DFT results

Within r²SCAN+rVV10, A7 P in R-3m (at 600 K) (remark: metallic, and in good metals electrons carry most of the heat; by r2SCAN, their part is 19 W/(m K) at 300 K; the lattice part leaves out scattering by electrons, so may be too high) is found to have a κph of 11 W/mK, a kL (no isotope scattering) of 11 W/mK, a lattice thermal conductivity at a grain size of 100 nm of 9.7 W/mK, a lattice thermal diffusivity of 4.5 mm²/s, a CV/V of 2.53 MJ/(m³ K) and a heat-capacity-weighted anharmonic linewidth-to-frequency ratio in percent of 1.9.

MgSnTh in I4/mmm, no. 139 was studied in r²SCAN, where its DOS at EF equals 0.37 per eV per atom.